DFT results

When BCdCu14Hg6In13S35 [P1] is calculated with r2SCANh, the unit cell volume is 1514 Å³, the number of atoms in the cell is 70 and the volume per atom is 21.63 Å³. When S2Se2TaW [P3m1] is calculated with HSE06+D3(BJ), the unit cell volume is 111.7 Å³, the number of atoms in the cell is 6 and the volume per atom is 18.61 Å³. We ran SevenNet-0 (machine-learned potential) on FeNiPdRh [Pmmm] (remark: doubtful: it relaxed to a cell whose proportions differ from the given one's by over 8%) and found that its unit cell volume is 53.35 Å³, its number of formula units Z is 1 and its volume per atom is 13.34 Å³. When h-boron nitride is calculated with LDA, the unit cell volume is 35.03 Å³ and the number of formula units Z is 2. We ran r2SCAN+rVV10 on Ga2S2Te [Cc] and found that its unit cell volume is 487.6 Å³ and its number of atoms in the cell is 20. We ran r2SCAN on FeAs2 [Pnnm] and found that its unit cell volume (Z = 2) is 89.89 Å³. When Ba2ZrSnO6 [Fm-3m] is calculated with PBEsol, the unit cell volume (Z = 4) is 571.0 Å³. When Cd2SSe [R-3m] is calculated with PBE+D3, the unit cell volume (hexagonal axes) is 260.2 Å³ and the number of formula units Z is 3. When B6Nb2W [R-3m] is calculated with HSE06, the unit cell volume (hexagonal axes) is 242.0 Å³ and the number of formula units Z is 3. We ran MACE-MPA-0+D3(BJ) (machine-learned potential) on Cl2CsK4O2Rb [P4/m] and found that its unit cell volume is 286.2 Å³, its number of atoms in the cell is 10 and its volume per atom is 28.62 Å³. We ran r2SCAN on Ge2La2N5V [Cmc2_1] and found that its unit cell volume (40 atoms) is 680.0 Å³. When AsBaFe2P [Fmm2] is calculated with PET-OMat-S (machine-learned potential), the unit cell volume (20 atoms) is 383.6 Å³ and the volume per atom is 19.18 Å³. When Ge3N8Sn3 [R-3m] is calculated with rSCAN, the unit cell volume (hexagonal axes) is 485.3 Å³ and the number of formula units Z is 3. We ran r2SCAN on Zn9S8 [Imm2] and found that its unit cell volume is 662.0 Å³ and its number of atoms in the cell is 34. When Al3O5Zn [P6_322] is calculated with r2SCAN, the unit cell volume (36 atoms) is 373.7 Å³. We ran PBEsol on Sc5GaN6 [P-3m1] and found that its unit cell volume is 130.1 Å³ and its number of formula units Z is 1. We ran PBE on CuAsF4 [Cmmm] and found that its unit cell volume is 170.0 Å³ and its number of formula units Z is 2. We ran HSE06+D3 on CdZnCl4 [P-42m] and found that its unit cell volume is 157.2 Å³ and its number of formula units Z is 1. We ran PBE+D3 on Bi2Na [Fd-3m] and found that its unit cell volume (24 atoms) is 830.1 Å³. We ran r2SCAN+rVV10 on Nb5Se8 [C2/m] and found that its unit cell volume is 540.5 Å³, its number of atoms in the cell is 26 and its volume per atom is 20.79 Å³. We ran r2SCAN on CdLaOP [R-3m] and found that its unit cell volume (hexagonal axes) is 490.1 Å³ and its number of formula units Z is 6. We ran r2SCAN on Cu6NiSr2Zn [C2/m] and found that its unit cell volume is 363.4 Å³, its number of formula units Z is 2 and its volume per atom is 18.17 Å³. When Au2KRbSSe [Amm2] is calculated with r2SCAN, the unit cell volume is 364.3 Å³ and the number of atoms in the cell is 12. We ran PBEsol on SrCaPbTiO6 [I-4] and found that its unit cell volume is 255.2 Å³ and its number of atoms in the cell is 20. When Cm3AsS2 [Immm] is calculated with r2SCAN, the unit cell volume (12 atoms) is 283.9 Å³ and the volume per atom is 23.66 Å³. We ran PBE on ThCr2Si2-type Co2LaSi2 and found that its unit cell volume (10 atoms) is 161.2 Å³. We ran MACE-MPA-0 (machine-learned potential) on Ag3AuLa4 [P4/mmm] and found that its unit cell volume is 223.0 Å³, its number of atoms in the cell is 8 and its volume per atom is 27.88 Å³. We ran HSE06 on Ba2InO8Rh3 [R3m] and found that its unit cell volume (hexagonal axes, 42 atoms) is 629.7 Å³. We ran r2SCAN on MgNb2Rh3 [P4/mmm] and found that its unit cell volume (6 atoms) is 92.64 Å³. When CuRbS3Zr [Cmcm] is calculated with optB86b-vdW, the unit cell volume (24 atoms) is 532.3 Å³. When 3R-lithium titanium disulfide is calculated with PET-OMat-S (machine-learned potential), the unit cell volume (hexagonal axes) is 192.7 Å³ and the number of atoms in the cell is 12. We ran LDA on wurtz-stannite Ag2CdS4Si and found that its unit cell volume is 336.3 Å³ and its number of formula units Z is 2.